| Crystal | Symmetry | System | Functional | Result |
|---|---|---|---|---|
| rhombohedral Cl12 Ga1 La7 | R-3 | - | r2SCAN+rVV10 | lanthanum 5d occupation number per atom 1.7; La 5d-band center vs. VBM (occupied states) -3.38 eV; lanthanum 4f occupation number per atom 0.2; La 4f-band center vs. VBM (occupied states) -3.19 eV; gallium 4s occupation number per atom 1.1; Ga 4s-band center vs. VBM (occupied states) -5.72 eV |
| orthorhombic Hf1 O1 Ti2 | Cmmm | - | DFT (r2SCAN) | electron–phonon coupling constant λ 0.29; share of the total EPC constant due to the three lowest-frequency phonon branches 31 %; critical temperature for superconductivity 0.00 K; Tc (anisotropic) 0.10 K; electronic specific heat coefficient γ including electron-phonon enhancement 5.9 mJ/(K² mol of formula units); spin-summed density of states at the Fermi energy 0.49 per eV per atom |
| monoclinic Ce1 Pb2 Rb3 Se6 | C2/m | - | r2SCAN+rVV10 | zz component of the Pb electric-field-gradient tensor in its principal axis system -0.54 ×10²¹ V/m²; η of the EFG at Pb 0.39 |
| cubic Al1 Li1 Pd1 Zr1 | F-43m | substitutional Mg on the Li site, site fraction 1/8 | rev-vdW-DF2 | substitution energy E_sub 1.05 eV |
| tetragonal C5 Ta1 Ti4 | I4/m | - | PET-OMAD-S (machine-learned potential) | lowest zone-center optical phonon frequency (negative if imaginary) 199.4 cm⁻¹ |
| hexagonal Co4 Cu1 Sm1 | P-6m2 | - | DFT (r2SCAN) | density 8.87 g/cm³; energy relative to the most stable decomposition products 79 meV per atom; DOS at EF 0.77 per eV per atom |
| Cs3As2Cl9 | P-3m1 | holes | r2SCAN with spin–orbit coupling | thermoelectric power (TEP) at 900 K with doping of 1e+18 per cubic centimetre 653 uV/K; thermoelectric power (TEP) at 900 K with doping of 1e+19 per cubic centimetre 455 uV/K; thermoelectric power (TEP) at 900 K with doping of 1e+20 per cubic centimetre 259 uV/K; thermoelectric power (TEP) at 900 K with doping of 1e+21 per cubic centimetre 76 uV/K |
| Ni2SiO4 | Fd-3m | Be substituting for Ni, 25% Be | PBEsol+DMFT | max. long-lived d moment (PM state) 1.876 Bohr magnetons; max. d-shell μ_inst 1.908 Bohr magnetons |
| tetragonal Cr1 F6 Ta1 | I4/mmm | - | DFT (r2SCAN) | nearest-neighbour bond length d(Ta–F) 1.91 Å; nearest-neighbour bond length d(Cr–F) 1.97 Å |
| TaPtCu | P-6m2 | - | DFT (r2SCAN) | PDOS(EF) of tantalum 5d orbitals per eV per atom of Ta 0.93; PDOS(EF) of platinum 5d orbitals per eV per atom of Pt 0.29; PDOS(EF) of copper 3d orbitals per eV per atom of Cu 0.091 |
| orthorhombic Ni1 Ru1 Sc1 | Imma | (0 1 1) facet, a half layer of Ru termination above Sc | DFT (r2SCAN) | isotropic part of the surface stress tensor (positive for tension) 3.1 N/m |
| tetragonal O2 W1 | I4/m | - | a learned potential, on slabs that it relaxed and DFT didn't | Wulff-averaged surface energy from slabs optimized by a machine learning interatomic potential without DFT relaxation 1.40 J m⁻²; area fraction of the dominant facet family in the Wulff shape (MLIP-relaxed slabs, no DFT relaxation) 33 %; Wulff shape flatness (MLIP-relaxed slabs, no DFT relaxation) 1; elongation of the Wulff polyhedron based on surface slabs relaxed by a machine-learned force field instead of DFT 1.28; sphericity of the equilibrium crystal shape from slabs relaxed with a machine-learning potential rather than DFT 0.95 |